First-principles data

1. Zr2GeAsTe2 [P-4m2]: HSE06+D3(BJ) frequency of the lowest Γ-point optical mode (negative values denote imaginary frequencies) 107.0 1/cm
2. In21Pd10Pr4 [C2/m]: r²SCAN closest Pd–In contact distance 2.66 Å, closest Pr–In contact distance 3.20 Å
3. Fe5K17O16 [Cm]: HSE calculated minimum direct energy gap 3.40 eV
4. BeZnO2 [Pna21]: HSE calculated bandgap 4.8 eV
5. GaSnAsO6 [P-31c]: r²SCAN Bader partial charge averaged over Ga sites 2.04 e, Bader partial charge averaged over Sn sites 2.65 e, Bader partial charge averaged over As sites 2.92 e, Bader partial charge averaged over O sites -1.27 e
6. CdBaO2 [Pnma]: r²SCAN percentage change in lattice constant a for a volume change of 1% 0.34, Δb/b (%) per 1% ΔV/V 0.33, Δc/c (%) per 1% ΔV/V 0.33
7. ZnBeGe2N4 [Aem2]: LAK (remark: doubtful: it includes the strain energy of another functional's geometry) relative energy E_rel (reference: I-4 ordering) 52.32 meV per atom
8. CH3F2NOS [P-1], (100) in-plane biaxial strain of -1%: HSE06+D3 longest N–X distance (X = first-shell neighbor) 1.455 Å, strain perpendicular to the (100) plane 1.015 %